Calculated properties

Heusler Cu2ZnAl / DFT (r2SCAN) / cell volume (16 atoms) 202.1 Å³ / volume per atom 12.63 Å³
Fe2P (space group P-62m) / PBEsol, at 300 K with vibrations, on the crystal relaxed again in that / cell volume V 97.29 Å³ / number of atoms in the cell 9
Ti3VRh4 (space group No. 139) / MACE-MPA-0 (machine-learned potential) / unit-cell volume 234.2 Å³ / number of formula units Z 2
Cu2SnSeTe2 (space group Cmc21) / DFT (PBEsol) / unit cell volume 630.5 Å³ / number of formula units Z 4
Zr2Si3 (space group No. 43) / DFT (r2SCAN) / cell volume V (Z = 8) 658.5 Å³ / volume per atom 16.46 Å³
Au2InSnSb2 (space group R3m) / hybrid DFT (HSE06) / cell volume V (hexagonal axes) 458.8 Å³ / number of formula units Z 3 / volume per atom 25.49 Å³
LiCa2SbO (space group No. 123) / DFT (r2SCAN) / volume of the unit cell (Z = 1) 99.42 Å³
AgMnF4 (space group No. 215) / MACE-MPA-0 (machine-learned potential) / unit cell volume (Z = 1) 110.2 Å³ / volume per atom 18.36 Å³
C4Cl3CoO4Si (space group R3) / HSE06+D3 / unit cell volume (hexagonal axes) 779.5 Å³ / number of formula units Z 3
HfNH (space group No. 216) / PBEsol+U / volume of the unit cell (Z = 4) 119.4 Å³ / volume per atom 9.952 Å³
PdAu5Ga2Bi2 (space group No. 156) / PET-OMat-S (machine-learned potential) (remark: doubtful: it relaxed to a cell whose proportions differ from the given one's by over 8%) / unit-cell volume 227.2 Å³ / number of atoms in the cell 10
Nb2AsN (space group No. 7) / DFT (PBE) / volume of the unit cell (Z = 2) 124.0 Å³
Rh2CdAu3Zn6 (space group I4mm) / r2SCAN+SOC / cell volume V 361.5 Å³ / number of formula units Z 2 / volume per atom 15.06 Å³
CaB2C6 (space group No. 38) / r2SCAN+rVV10 / conventional cell volume (18 atoms) 204.5 Å³
CdZn3Se3Te (space group No. 156) / DFT (PBEsol) / cell volume V (8 atoms) 200.3 Å³
Ta2W3Ge2Si8 (space group No. 129) / r2SCAN+rVV10 / unit cell volume 421.8 Å³ / number of atoms in the cell 30
LiMg2B4 (space group No. 166) / rev-vdW-DF2 / unit cell volume (hexagonal axes, 21 atoms) 229.5 Å³
C5H8NO3PS (space group No. 14) / r2SCAN+D3(BJ) / cell volume 759.1 Å³ / number of atoms in the cell 76
In2AsP (space group P-4m2) / DFT (LDA) / volume of the conventional unit cell 103.6 Å³ / number of formula units Z 1 / volume per atom 25.91 Å³
SnSi4C3Ge2 (space group No. 156) / PET-MAD-S 1.6 (machine-learned potential) / unit cell volume 153.3 Å³ / number of atoms in the cell 10
CsLa4Al2Si8 (space group P-3m1) / DFT (r2SCAN) / unit cell volume (Z = 1) 361.6 Å³ / volume per atom 24.11 Å³
KY4Th3As6Te2 (space group No. 10) / DFT (r2SCAN) / unit cell volume 896.0 Å³ / number of atoms in the cell 32
ε-indium monoselenide / r2SCAN+D4 / cell volume V 238.7 Å³ / number of atoms in the cell 8
Ba2CaB18 (space group P4/mmm) / DFT (r2SCAN) / unit cell volume 226.4 Å³ / number of formula units Z 1
TiTa4 (space group No. 87) / DFT (r2SCAN) / volume of the conventional unit cell 178.7 Å³ / number of atoms in the cell 10
Zr2IrCo3 (space group No. 166) / PET-OMat-S (machine-learned potential) / unit cell volume (hexagonal axes, Z = 3) 262.2 Å³
MoN2F4 (space group No. 2) / vdW-DF2 / cell volume (Z = 1) 116.1 Å³
MgCoTi2O6 (space group No. 146) / hybrid DFT (HSE06) / unit-cell volume (hexagonal axes, Z = 3) 306.6 Å³
GeSiCSn (space group No. 156) / DFT (PBE) / cell volume (4 atoms) 75.88 Å³
MnGe2 (space group No. 140) / DFT (r2SCAN) / unit cell volume (12 atoms) 182.4 Å³
ScAlSi2O7 (space group No. 5) / DFT (PBEsol) / unit cell volume 230.5 Å³ / number of formula units Z 2
Ga3As2Sb (space group No. 156) / DFT (LDA) / volume of the conventional unit cell 144.4 Å³ / number of formula units Z 1